BiSeO (I4/mmm), +1% uniaxial strain parallel to [001] | DFT (PBEsol) | mean strain normal to the load axis -0.207 %
tetragonal ZnSiAs2 (110)/chalcopyrite MgGeP2 (110) heterojunction | r²SCAN+rVV10 with HSE06 band edges (remark: not checked against measurements) | barrier height for holes going from ZnSiAs2 to MgGeP2 0.72 eV | barrier height for electrons going from MgGeP2 to ZnSiAs2 0.33 eV
NaCdSb (Pnma), hole carriers | HSE06+SOC | max. power factor/τ (T = 300 K) 4.3 ×10¹⁰ W/(m K² s) | max. power factor/τ (T = 600 K) 13 ×10¹⁰ W/(m K² s) | max. power factor/τ (T = 900 K) 23 ×10¹⁰ W/(m K² s)
orthorhombic BaTiO3 (100)/tetragonal CdSnP2 (110) heterojunction, coincidence cell 3 | r²SCAN+rVV10 with HSE06 band edges | barrier height for holes going from BaTiO3 to CdSnP2 -2.03 eV | barrier height for electrons going from CdSnP2 to BaTiO3 0.282 eV
RbZn4As2P (P4/mmm) | DFT (r2SCAN) | conduction-band effective mass parallel to the ab plane 0.16 m_0
AsS2 (P2_1) | r²SCAN and r²SCAN+rVV10 (remark: signs depend on the cell's orientation) | electronic part of the linear electro-optic coefficient r22 -3.19 pm/V | electronic part of the linear electro-optic coefficient r12 -0.11 pm/V | electronic part of the linear electro-optic coefficient r32 0.01 pm/V | electronic part of the linear electro-optic coefficient r43 0.01 pm/V | electronic part of the linear electro-optic coefficient r61 -0.12 pm/V | electronic part of the linear electro-optic coefficient r41 -0.10 pm/V
non-crystalline Si:H (44 at.% H, 1.948 g/cm3) | r²SCAN+rVV10 (remark: a learned potential made the glass) | ε∞ 9.31 | εs 11.6
Co2Zn11 (I-43m) | DFT (r2SCAN) | magnetisation μ0M 0.096 T | spin polarisation at the Fermi level -58 %
CdSiAsP (I2_12_12_1), Va_As defect | r²SCAN with HSE06 band edges (remark: further charges may be stable) | 0–0 transition energy for electron capture starting from charge state 0 0.99 eV | dFC (electron capture, initial charge state 0) 0.16 eV | average phonon energy ⟨ħω⟩ for electron trapping at a defect of charge 0 39 meV | classical electron capture barrier for charge state 0 1.05 eV | PL band maximum ħω_max for radiative capture of a CBM electron in charge state 0 0.82 eV | PL FWHM (300 K, electron capture, initial charge 0) 0.23 eV
Mg4Pd2Ag3 (P-3m1) | DFT (r2SCAN) | plasma energy ħω_p 7.53 eV | vF,rms 10.6 ×10⁵ m/s | ρ0λ product 9.46 ×10⁻¹⁶ Ω m² | minimum plasma energy ħω_p 7.39 eV | highest plasma frequency ωp in any direction 7.59 eV | resistivity–mean free path product along the best axis 9.33 ×10⁻¹⁶ Ω m²
Na3Ca(CO3)(PO4) (P21/m) | DFT (r2SCAN) | hull distance 0.0 meV atom⁻¹ | energy of cohesion 5.20 eV atom⁻¹ | crystal density 2.70 g/cm³
RhPd3Ge2 (Pmc21) | DFT (r2SCAN) | energy width ΔE of the hyperbolic window 0.00 eV | interband ε2 averaged over 800–2500 nm 36